Formula; Symmetry; Functional; Result
Co2 Cu5 Ni1; P2/m, no. 10; r2SCAN meta-GGA; "conventional cell volume 89.51 Å³; number of formula units Z 1"
Al1 Ni1 Zn2; Pmma, no. 51; r2SCAN meta-GGA; "unit cell volume 1038 Å³; number of formula units Z 20"
Bi3 La4 Pt4 Sb1; Imm2, no. 44; r2SCAN meta-GGA; "unit cell volume 635.5 Å³; number of formula units Z 2"
S1 Se1 Te4 Zn6; C2, no. 5; Stillinger-Weber (force field); cell volume (24 atoms) 623.0 Å³
ordered Hf3Ta0.5Nb0.5Al2; C2/m, no. 12; PET-OMAD-S (machine-learned potential); "unit cell volume 449.4 Å³; number of atoms in the cell 24; volume per atom 18.73 Å³"
Ba1 Cl1 Mo1 O4; C2/m, no. 12; r2SCAN+rVV10; "cell volume V 528.6 Å³; number of atoms in the cell 28"
Ga1 Ni3 Si5; Imm2, no. 44; DFT (PBEsol); "unit cell volume 236.9 Å³; number of atoms in the cell 18"
Au1 I6 Na1; P-1, no. 2; PBEsol+U; "cell volume V 329.5 Å³; number of formula units Z 1; volume per atom 41.19 Å³"
Co1 Cu1 Ni1; I4mm, no. 107; DFT (PBEsol); unit cell volume (Z = 2) 64.25 Å³
ordered Hf0.5Ti0.5O2; I-4m2, no. 119; vdW-DF-cx; "unit cell volume 152.4 Å³; number of atoms in the cell 12"
In2Ga3AlP2As4; P1; HSE06 hybrid DFT; unit cell volume (Z = 1) 284.6 Å³
YCu2Al; R-3m; DFT (PBEsol); volume of the conventional unit cell (hexagonal axes, Z = 3) 202.7 Å³